Computed values

Task: estimate the r2SCAN+D3(BJ) result for monoclinic TaMoS<sub>3</sub>Se (Cm).
Answer: unit-cell volume (12 atoms) 229.4 Å³ and volume per atom 19.12 Å³

Q: What does PET-OMat-S (machine-learned potential) give for monoclinic Ca<sub>2</sub>Ni<sub>3</sub>O<sub>8</sub> (C2/m)?
A: The conventional cell volume is 294.5 Å³ and the number of formula units Z is 2.

Task: estimate the r²SCAN result for trigonal TiSiO<sub>4</sub> (P321).
Answer: volume of the unit cell 221.5 Å³ and number of formula units Z 2

Task: estimate the SevenNet-0 (machine-learned potential) result for tetragonal BaSr<sub>3</sub>Cl<sub>4</sub>I<sub>4</sub> (I4mm).
Answer: cell volume V 892.9 Å³, number of formula units Z 2 and volume per atom 37.20 Å³

Q: What does r²SCAN give for cubic Na<sub>4</sub>Pt<sub>7</sub>Ga<sub>6</sub> (Im-3m)?
A: The volume of the conventional unit cell (34 atoms) is 570.9 Å³.

Q: What does r²SCAN give for wurtzite-stannite Ag<sub>2</sub>ZnSiS<sub>4</sub>?
A: The unit cell volume is 332.3 Å³ and the number of formula units Z is 2.

Q: What does PET-OMat-S (machine-learned potential) give for orthorhombic ZnAsS (Pnma)?
A: The cell volume (12 atoms) is 272.4 Å³.

Q: What does r²SCAN give for LaIr3B2 (P6/mmm)?
A: The volume of the unit cell is 83.34 Å³ and the number of formula units Z is 1.